DFT results

r²SCAN+rVV10 with HSE06 band edges run on tetragonal SnO₂(110)/B1 MgO(100) heterostructure finished: valence-band offset (SnO₂ minus MgO) = -0.87 eV, conduction-band offset (SnO₂ minus MgO) = -4.71 eV
r²SCAN+rVV10 with HSE06 band edges run on chalcopyrite MgGeP₂(110)/cubic Si(111) heterostructure finished: valence-band offset (MgGeP₂ minus Si) = -0.89 eV, conduction-band offset (MgGeP₂ minus Si) = 0.08 eV
r²SCAN+rVV10 with HSE06 band edges run on monoclinic ZrSe₃(101)/orthorhombic Cs₂Se₃(010) heterostructure finished: valence-band offset (ZrSe₃ minus Cs₂Se₃) = -0.260 eV, conduction-band offset (ZrSe₃ minus Cs₂Se₃) = -0.952 eV
r²SCAN+rVV10 with HSE06 band edges run on chalcopyrite MgGeAs₂(001)/sulvanite-type Cu₃TaTe₄(100) heterostructure finished: valence-band offset (MgGeAs₂ minus Cu₃TaTe₄) = -0.07 eV, conduction-band offset (MgGeAs₂ minus Cu₃TaTe₄) = -0.19 eV
r²SCAN+rVV10 with HSE06 band edges run on B1 MgO(100)/cubic Li₂AgSb(100) heterostructure finished: valence-band offset (MgO minus Li₂AgSb) = -4.64 eV, conduction-band offset (MgO minus Li₂AgSb) = 1.39 eV
r²SCAN+rVV10 with HSE06 band edges run on Fm-3m BaO(100) on C2/c Ta2O5(110) finished: valence-band offset (BaO minus Ta₂O₅) = 0.991 eV, conduction-band offset (BaO minus Ta₂O₅) = -0.469 eV
r²SCAN+rVV10 with HSE06 band edges run on Fm-3m MgO(100) on F-43m AlAs(110) finished: valence-band offset (MgO minus AlAs) = -2.74 eV, conduction-band offset (MgO minus AlAs) = 1.97 eV
r²SCAN+rVV10 with HSE06 band edges run on cubic MgS(100)/rhombohedral KErTe₂(112̄0) heterostructure (remark: 4f levels left out) finished: valence-band offset (MgS minus KErTe₂) = -1.67 eV, conduction-band offset (MgS minus KErTe₂) = 0.52 eV
r²SCAN+rVV10 with dielectric-dependent hybrid r²SCAN band edges run on tetragonal HgCdTe₂(001) [zincblende (100)]/cubic InSb(100) heterostructure (remark: not checked against measurements) finished: valence-band offset (HgCdTe₂ minus InSb) = -0.27 eV, conduction-band offset (HgCdTe₂ minus InSb) = 0.16 eV
r²SCAN+rVV10 with HSE06 band edges run on trigonal MgO₂H₂(0001)/hexagonal WS₂(0001) heterostructure finished: valence-band offset (MgO₂H₂ minus WS₂) = -0.507 eV, conduction-band offset (MgO₂H₂ minus WS₂) = 4.53 eV
r²SCAN+rVV10 with HSE06 band edges run on rhombohedral BaTiF₆(101̄0)/tetragonal BaSe₃(001) heterostructure finished: valence-band offset (BaTiF₆ minus BaSe₃) = -5.03 eV, conduction-band offset (BaTiF₆ minus BaSe₃) = -0.249 eV
r²SCAN+rVV10 with HSE06 band edges run on monoclinic LaTaO₄(001)/tetragonal MgF₂(100) heterostructure finished: valence-band offset (LaTaO₄ minus MgF₂) = 2.10 eV, conduction-band offset (LaTaO₄ minus MgF₂) = -2.54 eV
r²SCAN+rVV10 with HSE06 band edges run on I41/amd HfSiO4(100) on Pnma SrH2(001) finished: valence-band offset (HfSiO₄ minus SrH₂) = -2.91 eV, conduction-band offset (HfSiO₄ minus SrH₂) = 0.17 eV
r²SCAN+rVV10 with HSE06 band edges run on monoclinic La₂SiO₅(010)/cubic ScPdSb(100) heterostructure finished: valence-band offset (La₂SiO₅ minus ScPdSb) = -4.38 eV, conduction-band offset (La₂SiO₅ minus ScPdSb) = 1.46 eV
r²SCAN+rVV10 with HSE06 band edges run on cubic BN(110)/monoclinic Nb₂O₅(100) heterostructure finished: valence-band offset (BN minus Nb₂O₅) = 1.84 eV, conduction-band offset (BN minus Nb₂O₅) = 3.53 eV
r²SCAN+rVV10 with HSE06 band edges run on Fm-3m ZrO2(110) on Fd-3m MgSc2S4(110) finished: valence-band offset (ZrO₂ minus MgSc₂S₄) = -1.27 eV, conduction-band offset (ZrO₂ minus MgSc₂S₄) = 1.12 eV
r²SCAN+rVV10 with HSE06 band edges run on cubic InSb(111)A/orthorhombic BaI₂(001) heterostructure finished: valence-band offset (InSb minus BaI₂) = 2.00 eV, conduction-band offset (InSb minus BaI₂) = -1.81 eV
r²SCAN+rVV10 with HSE06 band edges run on monoclinic La₂Si₂O₇(011)/M'-type GdTaO₄(001) heterostructure (remark: 4f levels left out) finished: valence-band offset (La₂Si₂O₇ minus GdTaO₄) = -0.27 eV, conduction-band offset (La₂Si₂O₇ minus GdTaO₄) = 1.07 eV
r²SCAN+rVV10 with HSE06 band edges run on cubic CdSe(110)/rhombohedral RbTbS₂(101̄4) heterostructure (remark: 4f levels left out) finished: valence-band offset (CdSe minus RbTbS₂) = 0.12 eV, conduction-band offset (CdSe minus RbTbS₂) = -1.62 eV
r²SCAN+rVV10 with HSE06 band edges run on cubic GaSb(100)/hexagonal YCuO₂(112̄2) heterostructure finished: valence-band offset (GaSb minus YCuO₂) = 2.24 eV, conduction-band offset (GaSb minus YCuO₂) = -1.07 eV
r²SCAN+rVV10 with HSE06 band edges run on hexagonal MoS₂(0001)/monoclinic La₂SiO₅(010) heterostructure finished: valence-band offset (MoS₂ minus La₂SiO₅) = 1.48 eV, conduction-band offset (MoS₂ minus La₂SiO₅) = -3.32 eV
r²SCAN+rVV10 with HSE06 band edges run on R-3c CaCO3(0001) on I41/a SrAu2O4(110) finished: valence-band offset (CaCO₃ minus SrAu₂O₄) = -1.50 eV, conduction-band offset (CaCO₃ minus SrAu₂O₄) = 2.50 eV
r²SCAN+rVV10 with HSE06 band edges run on P63mc CdS(0001)A on R-3c Ga2O3(0001) finished: valence-band offset (CdS minus Ga₂O₃) = 1.46 eV, conduction-band offset (CdS minus Ga₂O₃) = -0.980 eV
r²SCAN+rVV10 with HSE06 band edges run on C2/c Ta2O5(110) on I41/amd TaBO4(110) finished: valence-band offset (Ta₂O₅ minus TaBO₄) = 2.08 eV, conduction-band offset (Ta₂O₅ minus TaBO₄) = 1.47 eV